YCo3Ge2 (space group P6/mmm) by r2SCAN → unit cell volume 85.80 Å³, number of formula units Z 1
Ta2WPtSe8 (space group P-6m2) by r2SCAN+D3(BJ) → cell volume V 258.1 Å³, number of atoms in the cell 12